DFT results

## Hf$_{2}$NiRuSb$_{2}$ (space group I$\bar{4}$2d, tetragonal), (103) slab, NSP calculation
r²SCAN results
remark: may be polar
surface energy: 1.90 J/m²

## Ba$_{2}$In$_{2}$O$_{5}$ (space group P4/mmm, tetragonal)
r²SCAN with spin–orbit coupling results
remark: The undoped crystal's own electrons and holes change the coefficient by 10 μV/K or more up to 10¹⁸ per cm³ at 600 K and up to 10¹⁹ at 900 K, and the second set's often at heavier doping and lower temperature too. Those values, of which some even have their sign reversed, hang on the gap, and on giving electrons and holes the same relaxation time. r2SCAN usually makes a gap too narrow. HSE06 gives these bands a gap of 1.45 eV
undoped conductivity over relaxation time (a, 600 K): 0.0073 ×10¹⁸ per Ω m s
undoped conductivity over relaxation time (a, 900 K): 0.13 ×10¹⁸ per Ω m s
undoped conductivity over relaxation time (c, 600 K): 0.0034 ×10¹⁸ per Ω m s
undoped conductivity over relaxation time (c, 900 K): 0.063 ×10¹⁸ per Ω m s

## Ag$_{6}$ReF$_{12}$ (space group R$\bar{3}$, rhombohedral)
r²SCAN results
sizes of spin moments (with spin-orbit coupling, Re): 1.09 μB
net spin moment (with spin-orbit coupling): 0.98 μB per formula unit

## Ca$_{3}$Ga$_{2}$N$_{4}$ (space group C2/c, monoclinic), conduction-band electrons
r²SCAN with spin–orbit coupling results
highest power factor over relaxation time (with a coefficient of at least 100 microvolt per K, 300 K): 2.1 ×10¹⁰ W/(m K² s)
highest power factor over relaxation time (with a coefficient of at least 100 microvolt per K, 600 K): 6.1 ×10¹⁰ W/(m K² s)
highest power factor over relaxation time (with a coefficient of at least 100 microvolt per K, 900 K): 23 ×10¹⁰ W/(m K² s)

## CdCrF5 (space group C2/c)
r²SCAN+U results
energy above hull: 26 meV/atom
density: 4.45 g/cm³

## EuMnH$_{5}$ (space group Pnma, orthorhombic)
r²SCAN results
energy of formation: -0.36 eV per atom

## NbRh$_{6}$In$_{5}$ (space group Cmmm, orthorhombic)
r²SCAN results
energy of formation: -0.52 eV per atom

## SnO$_{2}$(110) on tetragonal GeO$_{2}$(100)
r²SCAN+rVV10 results
work of separation: 1.39 J/m²
shortest distance across: 1.83 Å
interface dipole: -0.38 eV

## ScNbO4 (space group C2/m), +2.4% biaxial strain in the (001) plane
r²SCAN results
lowest optical phonon at the zone centre (negative if imaginary): -58.92 cm⁻¹

## Nb$_{3}$NiSi$_{3}$ (space group C2/m, monoclinic)
r²SCAN results
unscreened plasma energy of free electrons: 2.84 eV
least unscreened plasma energy over polarisations: 2.48 eV
lowest plasmon: 20.31 eV
sunlight absorbed by an opaque piece: 45 %
daylight through a 10 nm film: 24 %
width of hyperbolic range: 0.00 eV

## Rb$_{9}$Au$_{3}$O$_{2}$ (space group P$\bar{3}$m1, trigonal)
r²SCAN results
field gradient Vzz (O): 0.20 ×10²¹ V/m²
field gradient's asymmetry (O): 0.00
quadrupole coupling size (O): 0.123 MHz
highest NQR line (O): 0.037 MHz

## MgFe$_{2}$ (space group P6$_{3}$/mmc, hexagonal)
EAM (force field) results
volume: 15.2 Å³ per atom